First-principles data

According to r2SCAN, monoclinic AuGeO6Te (#15) has an energy above hull of 72 meV/atom, a cohesive energy of 3.93 eV/atom, a density of 7.41 g/cm³ and a formation energy with spin-orbit coupling of -0.967 eV/atom.